Calculated properties

Compound, Symmetry, Functional, Result
BaGe(SO4)2, R-3m, r²SCAN, mh (∥ ab) 1.2 m₀
trigonal Li2Sr3Zn2P4, No. 164, r²SCAN, mh (∥ ab) 0.39 m₀; hole effective mass along c 0.90 m₀
rhombohedral Tl2MgHfO6, No. 146, r²SCAN, mh (∥ ab) 3.0 m₀; hole effective mass along c 4.8 m₀
triclinic Pr2(C2O4)(HPO3)2·4H2O, No. 2, r²SCAN, hole effective mass at 5° from the c axis 7.0 m₀
monoclinic Ca3Fe2W2O12, No. 6, r2SCAN+U, hole effective mass along the b axis 1.8 m₀; hole effective mass at 9° from the a axis 4.9 m₀; hole effective mass at 9° from the normal to the ab plane 12 m₀
triclinic RbMn(CO3)2, No. 2, r2SCAN+U, effective mass of holes in a direction inclined at 15° to [110] 6.2 m₀; hole effective mass at 14° from the a axis 15 m₀
orthorhombic Y3O4Cl, No. 63, r²SCAN, hole effective mass along the a axis 1.5 m₀; hole effective mass along the b axis 2.0 m₀; hole effective mass along c 5.3 m₀
CmBr2Cl, Pm, r2SCAN+rVV10, m* of holes at 20° from the normal to (100) 1.9 m₀; hole effective mass along the b axis 2.4 m₀; hole effective mass at 20° from the c axis 11 m₀
monoclinic KFe3(HAsO4)2(AsO4)2, No. 15, r2SCAN+U, hole effective mass at 7° from the c axis 9.1 m₀; hole effective mass along the b axis 17 m₀; m* of holes at 7° from the normal to (100) 49 m₀
LiCuGa2Se4, I-42m, r²SCAN, mh (∥ ab) 0.83 m₀; hole effective mass along c 1.1 m₀
FrRb3Au4, R-3m, r²SCAN, mh (∥ ab) 0.23 m₀; hole effective mass along c 0.22 m₀
triclinic Hg2(H4TeO6)(H6TeO6)·2H2O, No. 2, r2SCAN+rVV10, m* of holes at 14° from the normal to (100) 1.2 m₀; hole effective mass at 7° from the c axis 4.0 m₀; hole effective mass mh* at 11° from the b* axis 7.3 m₀
monoclinic NaSmP2S6, No. 14, r²SCAN, hole effective mass at 3° from the c axis 1.9 m₀; m* of holes at 3° from the normal to (100) 2.5 m₀; hole effective mass along the b axis 3.1 m₀
rhombohedral Rb2SrCr2O8, No. 166, r²SCAN, mh (∥ ab) 2.4 m₀
orthorhombic Sr3SiO, No. 62, r2SCAN+rVV10, hole effective mass along the b axis 0.25 m₀; hole effective mass along c 0.26 m₀; hole effective mass along the a axis 0.27 m₀
monoclinic Hg2ReO5(OH), No. 8, r2SCAN+rVV10, hole effective mass at 8° from the c axis 1.7 m₀; hole effective mass along the b axis 3.9 m₀; m* of holes at 8° from the normal to (100) 14 m₀
triclinic C14H10Hg2S2, No. 2, r2SCAN+rVV10, effective mass of holes in a direction inclined at 12° to [1−11] 1.9 m₀; effective mass of holes in a direction inclined at 18° to [110] 8.6 m₀; effective mass of holes in a direction inclined at 20° to [10−1] 42 m₀
orthorhombic RbPtO2, No. 63, r²SCAN, hole effective mass along c 0.50 m₀